With r²SCAN+rVV10, we obtain for amorphous Ge44Te32Se24 (remark: a learned potential made the glass; its conductivities tend to be high) a minimum thermal conductivity κ_min at 300 K from the Cahill model of 0.31 W/m-K, a glass-limit thermal conductivity from Cahill's formula for T ≫ ΘD of 0.31 W/m-K, a longitudinal sound speed cL of 2.56 km/s and a transverse sound velocity vt of 1.40 km/s.
With DFT (r2SCAN), we obtain for K2PdF4 (C2/m) an αe of 13.8 and an average LO phonon energy of 34 meV.